Computed values

crystal & symmetry & functional & theoretical E$_g$ (with SOC) [eV] \\
\hline
Ti6AlSb & Amm2 & r2SCAN & 0.00 \\
YMg$_2$Ir & Cmcm & r2SCAN & 0.00 \\
Y$_4$PtTe$_2$S & P2/m & HSE06 & 0.00 \\
LaMg$_2$SnN & P4/mmm & HSE06 & 0.00 \\